{"compound": "manganese germanide Mn5Ge", "space_group": "Cmmm", "method": "MACE-MPA-0 (machine-learned potential)", "remark": "doubtful: it relaxed to a cell whose proportions differ from the given one's by over 8%", "cell volume [Å³]": 137.7, "number of atoms in the cell": 12}